| Formula | Space group | Functional | HSE06 frequency of the strongest IR mode [cm⁻¹] | IR intensity of the strongest mode (HSE06) [km/mol per formula unit] | ΣI_IR/V (all modes, HSE06) [km/mol per Å³] | Fraction of the total IR intensity in the strongest line (HSE06) [%] | Maximum phonon frequency ω_max at Γ (HSE06, no NAC) [cm⁻¹] |
|---|---|---|---|---|---|---|---|
| Mg3HgO2F4 | C2/m, #12 | HSE06 hybrid DFT | 682 | 767 | 21.97 | 24 | 709 |